{"formula": "InGa2N3", "sg": "Cmc21", "xc": "PET-OMat-S (machine-learned potential)", "volume of the unit cell [Å³]": 313.9, "number of formula units Z": 4}
{"formula": "PdRh3", "sg": "Pm-3m", "xc": "PBE", "unit-cell volume [Å³]": 57.57, "number of atoms in the cell": 4, "volume per atom [Å³]": 14.39}
{"formula": "La2Pt4GaP3", "sg": "P-4m2", "xc": "r2SCAN", "cell volume [Å³]": 182.5, "number of formula units Z": 1}
{"formula": "Cu2Ga2STe3", "sg": "P1", "xc": "HSE06", "cell volume V (8 atoms) [Å³]": 201.8}